Calculated properties

* amorphous SbSe (atomic ratio Sb:Se = 40:60): r2SCAN+rVV10 (remark: a learned potential made the glass) clamped-ion relative permittivity 10.4, static relative permittivity 28.9
* amorphous Hf-Zr-O-N (cation ratio Hf:Zr = 65:35, N/(N+O) = 0.39): r2SCAN+rVV10 (remark: a learned potential made the glass) clamped-ion relative permittivity 5.83, static relative permittivity 26.0
* amorphous zinc indium gallium oxide (Zn0.43In0.3Ga0.27O1.285): r2SCAN+rVV10 (remark: a learned potential made the glass) clamped-ion relative permittivity 4.15, static relative permittivity 14.2
* amorphous AlSiOx (Al:Si = 59:41): r2SCAN+rVV10 (remark: a learned potential made the glass) clamped-ion relative permittivity 2.48, static relative permittivity 6.19
* amorphous Ta84Zr16 oxide: r2SCAN+rVV10 (remark: a learned potential made the glass) clamped-ion relative permittivity 4.41, static relative permittivity 18.9
* amorphous lanthanum aluminum oxide (La0.85Al0.15O1.5): r2SCAN+rVV10 (remark: a learned potential made the glass) clamped-ion relative permittivity 4.07, static relative permittivity 25.8
* amorphous Ge–S (17 at.% Ge and 83 at.% S): r2SCAN+rVV10 (remark: a learned potential made the glass) clamped-ion relative permittivity 4.48, static relative permittivity 5.34
* amorphous SiCaAlOx (Si:Ca:Al = 56:32:12): r2SCAN+rVV10 (remark: a learned potential made the glass) clamped-ion relative permittivity 2.53, static relative permittivity 7.47
* amorphous Si-Al-La-O-N (cation ratio Si:Al:La = 52:34:14, N/(N+O) = 0.1): r2SCAN+rVV10 (remark: a learned potential made the glass) clamped-ion relative permittivity 2.79, static relative permittivity 8.44